Formula, Symmetry, System, Functional, Lowest antisite pair formation energy [eV]
trigonal GaGeO3, P-31m, elements: metals, r²SCAN, 0.47
tetragonal Nb2Be, I4/mcm, -, r²SCAN, 1.85
orthorhombic CaY2O4, Pnma, elements: metals, r²SCAN, 0.39